Calculated properties

We ran r²SCAN+D4 on Ti2Ga (P63/mmc) and found that its spin moment of Ti is 1.03 μB.